Calculated properties

SnTi₃ (space group Pm3̄m), -0.8% (001) biaxial strain
functional: PET-OMat-S (machine-learned potential)
lowest zone-centre optic mode frequency (negative when imaginary): 139.9 cm-1

V₂MgCl₆ (space group C2/m)
functional: PET-OMat-S+D3(BJ) (machine-learned potential)
remark: not the ground state
lowest zone-centre optic mode frequency (negative when imaginary): 83.01 cm-1